Simulation summary

Formula, Space group, Case, Method, Remark, Relative DMFT spectral weight of the magnetic ions at the poorer gap edge (taken as 0 for no gap or a gap set by a wide band) [%], Electronic heat capacity coefficient by DMFT [mJ/(mol K²)]
Ti₂Ni₂In intermetallic, #127, "double counting: fixed, bands: pbesol, kelvin: 600", PBEsol+DMFT at 600 K with a fixed double counting, -, 0.00, 8.5
molybdenum manganese carbide (MoMn₂C), #63, "double counting: fixed, bands: pbesol, kelvin: 600", PBEsol+DMFT at 600 K with a fixed double counting, -, 0.00, 15.6
titanium tantalum germanide (Ti₂TaGe₂), #127, -, r²SCAN+DMFT at 600 K with a fixed double counting, -, 0.00, 5.20
Ni₃Pd₅ intermetallic, #123, "double counting: fixed, bands: r2scan, kelvin: 600", r²SCAN+DMFT at 600 K with a fixed double counting, -, 0.00, 88.8
C₂NTi₆, #136, -, r²SCAN+DMFT at 600 K with a fixed double counting, -, 0.00, 15.3
NiZn₃ intermetallic, #221, -, PBEsol+DMFT at 600 K with a fixed double counting, -, 0.00, 3.6
titanium manganese nitride (Ti₄Mn₄N), #123, -, r²SCAN+DMFT at 600 K with a fixed double counting, -, 0.00, 24.3
AlC₂Cr₄Ge, #187, -, PBEsol+DMFT at 600 K with a fixed double counting, -, 0.00, 26.368
titanium niobium tungsten selenide (Ti₂Nb₇WSe₁₆), #187, "double counting: fixed, bands: pbesol, kelvin: 600", PBEsol+DMFT at 600 K with a fixed double counting, -, 0.00, 159
DyNiGe, Pnma, -, r²SCAN+DMFT at 600 K with a fixed double counting, 4f levels left out, 0.00, 5.07
AlC₃V₄ MAX phase, -, -, PBEsol+DMFT at 600 K with a fixed double counting, -, 0.00, 8.16
Y₃Ni₂Zn₉ intermetallic, #71, -, PBEsol+DMFT at 600 K with a fixed double counting, -, 0.00, 24
V₄CoGa₃ intermetallic, #115, "double counting: fixed, bands: pbesol, kelvin: 600", PBEsol+DMFT at 600 K with a fixed double counting, -, 0.00, 32.8
NbFe₁₂Co₃Be₃₂ intermetallic, #119, "double counting: fixed, bands: r2scan, kelvin: 600", r²SCAN+DMFT at 600 K with a fixed double counting, -, 0.00, 211
Ti3WMo2B4, Amm2, "double counting: fixed, bands: pbesol, kelvin: 600", PBEsol+DMFT at 600 K with a fixed double counting, -, 0.00, 6.32
Ti₃Zn intermetallic, #221, -, PBEsol+DMFT at 600 K with a fixed double counting, -, 0.00, 12